{"formula": "hexagonal MoP", "case": "biaxially strained by +3% in the (10-10) plane", "xc": "PBEsol", "lowest Γ-point phonon frequency excluding acoustic modes (imaginary reported as negative) [cm-1]": 374.5, "electron-phonon coupling constant λ": 0.308, "electron mean free path at 300 K [nm]": 9.151}
{"formula": "NbVC", "sg": "P3m1", "xc": "PBEsol", "lowest Γ-point phonon frequency excluding acoustic modes (imaginary reported as negative) [cm-1]": 183.2}
{"formula": "Ta2WN3", "sg": "P-62m", "xc": "r²SCAN", "lowest Γ-point phonon frequency excluding acoustic modes (imaginary reported as negative) [cm-1]": 151.4}
{"formula": "Nb2Mo3", "sg": "R-3m, rhombohedral", "xc": "r²SCAN", "lowest Γ-point phonon frequency excluding acoustic modes (imaginary reported as negative) [cm-1]": 200.0}